DFT results

MgNb2Si2 in P4/mbm / GGA-PBEsol / unit-cell volume (10 atoms): 157.9 Å³
rock-salt BaSe in Fm-3m / LDA / unit-cell volume: 273.1 Å³ / number of formula units Z: 4 / volume per atom: 34.14 Å³
Sc3Y2N5 in #139 / PET-OMAD-S (machine-learned potential) / unit-cell volume (20 atoms): 250.0 Å³
rock-salt hafnium(III) nitride in #225 / GGA-PBEsol / unit-cell volume: 90.94 Å³ / number of formula units Z: 4
Sr6ZrO8 in Fm-3m / r²SCAN / unit-cell volume: 1044 Å³ / number of atoms in the cell: 60
CaMgY4O8 in #38 / r2SCAN+D3(BJ) / unit-cell volume (28 atoms): 378.1 Å³
CsFe2As2 in #139 / r²SCAN / unit-cell volume: 242.7 Å³ / number of formula units Z: 2
PtAu4Ag in #36 / r²SCAN / unit-cell volume (Z = 4): 409.4 Å³